First-principles data

| formula | space group | functional | result |
|---|---|---|---|
| monoclinic BaI₈Pb₂Sr | #10 | r2SCAN+rVV10 | conventional cell volume 557.6 Å³; number of formula units Z 1 |
| monoclinic C₃H₉ISn | #11 | rVV10 | conventional cell volume 369.3 Å³; number of atoms in the cell 28 |